Ga₄GeO₈(001) [C2/m]/Ba₂SnO₄(001) [I4/mmm] junction | r²SCAN+rVV10 | work of separation W_sep 1.07 J/m² | shortest distance across the interface 1.80 Å | interface dipole 2.42 eV
LiNbO₂(0001) [P6₃/mmc]/Ta₂O₅(100) [C2/c] junction | r²SCAN+rVV10 | work of separation W_sep 1.20 J/m² | shortest distance across the interface 1.91 Å | interface dipole -2.83 eV
β-gallia-structured Al₂O₃(100)–Ni(001) interface | r²SCAN+rVV10 (remark: this method failed a lab check: a work of adhesion's change between two substrates) | work of separation W_sep 0.910 J/m² | work of adhesion (capped at twice the metal surface energy) 0.907 J/m² | Young–Dupré contact angle 134 degrees [expt.: Ni on Al2O3: work of adhesion 0.645 J/m² (solid metal)]
SrIn₂O₄(001) [Pnma]/Sc₂O₃(100) [Ia3̄] junction | r²SCAN+rVV10 | work of separation W_sep 1.97 J/m² | shortest distance across the interface 1.96 Å | interface dipole 0.59 eV
SrPd₂(100) [Fd3̄m]/Cu(100) [Fm3̄m] junction | r²SCAN+rVV10 | work of separation W_sep 2.56 J/m² | shortest distance across the interface 2.48 Å | work function of SrPd₂ minus that of Cu -0.758 eV
Ti₃Al(0001) [P6₃/mmc]/Mg₃NF₃(100) [Pm3̄m] junction | r²SCAN+rVV10 (remark: this method failed a lab check: work of separation) | work of separation W_sep 1.39 J/m²
Y(0001) on ScPO4(100) (zircon structure) | r²SCAN+rVV10 (remark: this method failed its lab check) | work of separation W_sep 1.50 J/m² | work of adhesion (capped at twice the metal surface energy) 1.50 J/m² | Young–Dupré contact angle 76 degrees
In(101) on In2O3(110) (bixbyite structure) | r²SCAN+rVV10 (remark: this method failed a lab check: a work of adhesion's change between two substrates) | work of separation W_sep 1.26 J/m² | work of adhesion (capped at twice the metal surface energy) 1.03 J/m² | Young–Dupré contact angle 0 degrees
NdCd(100) [Pm3̄m]/ZnRh₂O₄(100) [Fd3̄m] junction | r²SCAN+rVV10 (remark: this method failed a lab check: work of separation) | work of separation W_sep 5.52 J/m²
Pm-3m NdZn(111) on P63/mmc Mg(0001) | r²SCAN+rVV10 | work of separation W_sep 1.62 J/m² | shortest distance across the interface 2.63 Å | work function of NdZn minus that of Mg -0.230 eV
Zr₃GeO₈(001) [I4̄2m]/HfO₂(100) [Pca2₁] junction | r²SCAN+rVV10 | work of separation W_sep 3.42 J/m² | shortest distance across the interface 2.14 Å | interface dipole -0.20 eV
Fe₃Al(110) [Fm3̄m]/Si₃Ge(112) [P4̄m2] [diamond structure (110)] junction | r²SCAN+rVV10 (remark: this method failed a lab check: work of separation) | work of separation W_sep 3.30 J/m²